Calculated properties

Crystal & Symmetry & Case & Functional & Result \\
\hline
Ba2RuH6 & Fm-3m & neutral O interstitial, 36-atom cell, from the pure elements & DFT-PBEsol & E_f -2.86 eV \\
AgO₈PdS₂ & C2/m & - & DFT-r2SCAN & hole mass along an axis tilted 9° from [10−1] 0.89 m_e; hole effective mass along [010] 2.4 m_e; hole mass along an axis tilted 17° from [101] 4.3 m_e \\